Computed values

When C6H8CoO4 in C2/c is calculated with r2SCAN+rVV10, the formation energy per atom is -0.56 eV per atom.

When an interstitial F atom next to Ga on the Zr site (F_i–Ga_Zr) in m-ZrO2 is calculated with HSE06 (remark: Ga_Zr–F_i(+1) can rearrange into a lower defect; a lower state of Ga_Zr–F_i(+1) may be missing), the (+/0) level relative to the valence band maximum is 0.58 eV and the (+/0) level's depth below the conduction band minimum is 4.63 eV.

We ran r2SCAN on Ti6ZnIn5 in Cmmm and found that its Curie temperature is 206 K, its mean-field transition temperature T_MF is 345 K and its bandwidth of the spin-wave dispersion is 469 meV.

When Nb6PdSn in Cmmm is calculated with r2SCAN, the unscreened Drude ħω_p is 3.96 eV, the lowest unscreened intraband plasma energy over electric-field directions is 3.26 eV, the position of the lowest plasmon resonance is 19.60 eV, the localized surface plasmon resonance quality factor −ε_1/ε_2 at 633 nm is 0.06, the solar absorptance at zero transmittance is 37 % and the T_lum (film thickness 10 nm) is 16 %.

When MnCoIr2 in I-4m2 is calculated with r2SCAN, the density of states at the Fermi level is 0.98 per eV per atom.

When In2GaAsSb2 in P3m1 ((0001)-plane biaxial strain: -0.75%) is calculated with r2SCAN, the frequency of the lowest Γ-point optical mode (negative values denote imaginary frequencies) is 25.33 cm^-1.

We ran r2SCAN+rVV10 on a (010)-oriented Pb6S5 surface in C2/m and found that its surface formation energy is 0.37 J/m^2.

We ran MACE-MPA-0 (machine-learned potential) on LiFeHf2O6 in R3 and found that its modulus of rigidity (Hill average) is 54.74 GPa, its Hill Young's modulus E_H is 143.3 GPa, its single-crystal elastic constant C11 is 231.4 GPa, its single-crystal elastic constant C12 is 100.9 GPa, its single-crystal elastic constant C13 is 68.44 GPa and its single-crystal elastic constant C33 is 196.2 GPa.

When an interstitial Cu atom (Cu_i) in WO3 in P21/c is calculated with HSE06 (remark: further charges may be stable), the ZPL energy for hole capture by the +1 charge state is 2.08 eV, the lattice reorganization energy λ (h⁺ capture, initial q = +1) is 1.33 eV, the emission peak energy for radiative hole capture in charge state +1 is 0.75 eV and the spectral width of the emission at T = 300 K (h⁺ capture, initial q = +1) is 0.69 eV.

When perovskite TmRhO3 is calculated with the Bethe-Salpeter equation (on r2SCAN's bands), the lowest singlet exciton binding energy from the Bethe–Salpeter equation is 0.477 eV, the exciton singlet–triplet splitting is 336.0 meV and the splitting between the lowest singlet and the first non-dark singlet is 437 meV.

When a neutral vacancy on the Ca sublattice (V_Ca) (site 2 of 2) in Ca2AgO6I in R3 (30-atom host supercell, chemical potentials taken from the elemental phases) is calculated with PBEsol, the E_f is 8.71 eV.

When N on the O site next to Cl on the O site (N_O–Cl_O) in β-Ga2O3 is calculated with HSE06 (remark: Cl_O–N_O(+4) may not be converged), the pairing energy (Fermi level at the host's own trapped hole's level, isolated defects minus complex) is -2.41 eV.

We ran r2SCAN+U+rVV10 on CuFeO(OH)2F in P1 (remark: the magnetic order is undecided) and found that its maximum local magnetic moment is 3.96 μB, its magnetization is 0.69 T and its FM stabilisation energy against the most favourable competing order is -77 meV per magnetic atom.

We ran r2SCAN on LaMn2Ge2 in I4/mmm and found that its root-mean-square displacement of lanthanum along the c axis at 298 K is 0.083 Å, its rms vibrational amplitude of lanthanum in a direction perpendicular to c at 298 K is 0.076 Å, its root-mean-square displacement of manganese along the c axis at 298 K is 0.083 Å, its rms vibrational amplitude of manganese in a direction perpendicular to c at 298 K is 0.088 Å, its root-mean-square displacement of germanium along the c axis at 298 K is 0.087 Å and its rms vibrational amplitude of germanium in a direction perpendicular to c at 298 K is 0.081 Å.

When hole carriers in BS2 in P21/c is calculated with r2SCAN with spin–orbit coupling, the Seebeck coefficient at 900 K and a carrier concentration of 1e+18 cm⁻³ is 773 μV/K, the Seebeck coefficient at 900 K and a carrier concentration of 1e+19 cm⁻³ is 575 μV/K, the Seebeck coefficient at 900 K and a carrier concentration of 1e+20 cm⁻³ is 376 μV/K and the Seebeck coefficient at 900 K and a carrier concentration of 1e+21 cm⁻³ is 174 μV/K.

When Sc3InS in Pm-3m is calculated with r2SCAN, the density of states at the Fermi level is 0.49 per eV per atom.